DFT results

## amorphous Mo63Si37
DFT (r2SCAN) results
remark: a learned potential made the glass; this method failed its lab check
total thermal conductivity at 600 K: 9.58 W/(m K)

## W$_{0.7}$C$_{0.3}$ metallic glass
DFT (r2SCAN) results
remark: a learned potential made the glass; this method failed its lab check
total thermal conductivity at 600 K: 9.80 W/(m K)